crystal & symmetry & theory & remark & result \\
\hline
B11 ZrAg & P4/nmm & GGA-PBEsol & - & unit cell volume (Z = 2) 77.26 Å³; volume per atom 19.32 Å³ \\
Si2TeS3 & C2, monoclinic & GGA-PBE & - & volume of the unit cell 318.0 Å³; number of formula units Z 2 \\
B2 ZrRu & Pm-3m & GGA-PBEsol & - & unit cell volume (Z = 1) 33.75 Å³ \\
Pb2TiBiSe6 & R-3, rhombohedral & GGA-PBEsol & - & volume of the conventional unit cell (hexagonal axes) 828.9 Å³; number of formula units Z 3 \\
Pt4Ge & P-42_1c, tetragonal & r2SCAN meta-GGA & - & unit cell volume 156.5 Å³; number of formula units Z 2; volume per atom 15.65 Å³ \\
UNI & P4/nmm, tetragonal & r²SCAN+D3(BJ) & - & volume of the conventional unit cell (6 atoms) 144.4 Å³ \\
Tm2Au2In & P4/mbm, tetragonal & r2SCAN meta-GGA & - & cell volume V (Z = 2) 223.2 Å³ \\
Hf3Ga3Al2 & Pmmm, orthorhombic & GGA-PBEsol & - & volume of the unit cell (Z = 1) 138.8 Å³ \\
FePd15Cu4 & P4/mmm, tetragonal & r2SCAN meta-GGA & - & unit cell volume (20 atoms) 283.8 Å³ \\
PtS2 & P-3m1, trigonal & PBE+D3(BJ) & - & unit cell volume 51.65 Å³; number of atoms in the cell 3 \\
SO6I2 & C2/c, monoclinic & DFT-LDA & - & unit cell volume 539.7 Å³; number of atoms in the cell 36 \\
AgAsO2 & C2, monoclinic & SevenNet-l3i5+D3(BJ) (machine-learned potential) & - & unit cell volume (16 atoms) 259.8 Å³; volume per atom 16.24 Å³ \\
Ga2AlN3 & P63mc & PBE+D3(BJ) & - & cell volume V (Z = 2) 134.9 Å³ \\
Sn5SeTe4 & R-3m, rhombohedral & MACE-MPA-0 (machine-learned potential) & - & cell volume V (hexagonal axes) 948.5 Å³; number of formula units Z 3 \\
PdCu3 & P6_3/mmc, hexagonal & LAK & - & unit cell volume 106.4 Å³; number of formula units Z 2 \\
Sc3Ir2Zn & P4/mmm, tetragonal & GGA-PBEsol & - & cell volume V (6 atoms) 100.6 Å³ \\
CaAgGeSi2 & I4mm, tetragonal & MS2 & - & unit cell volume 194.1 Å³; number of atoms in the cell 10 \\
Zr3AlGe5 & Amm2, orthorhombic & r2SCAN meta-GGA & - & cell volume V (Z = 4) 654.1 Å³ \\
GeSiS4 & I-4 & r2SCAN meta-GGA & - & unit cell volume 279.2 Å³; number of formula units Z 2; volume per atom 23.27 Å³ \\
KUOS2 & P2_1/m, monoclinic & r²SCAN+rVV10 & - & conventional cell volume (10 atoms) 248.3 Å³ \\
VCrFe2 & F-43m, cubic & MACE-MPA-0 (machine-learned potential) & - & cell volume (Z = 4) 192.7 Å³; volume per atom 12.04 Å³ \\
Co13Ni2 & P-1 & r2SCAN meta-GGA & - & cell volume V 164.2 Å³; number of atoms in the cell 15; volume per atom 10.95 Å³ \\
GaS & R-3m, rhombohedral & rVV10 & doubtful: it relaxed to a cell whose proportions differ from the given one's by over 8% & volume of the conventional unit cell (hexagonal axes, 12 atoms) 269.6 Å³ \\
CoFe3O6 & C2, monoclinic & r²SCAN+U & - & cell volume V 431.6 Å³; number of formula units Z 4; volume per atom 10.79 Å³ \\